Computed values

half-Heusler ScPdBi by r2SCAN → mean electron mass 0.72 electron masses
zinc sulfide (No. 156), F atom occupying a S lattice site (FS), 1a site (0, 0, 0.34), most favorable growth conditions for the defect by r²SCAN with HSE06 band edges → formation energy with Fermi level in mid gap 0.98 eV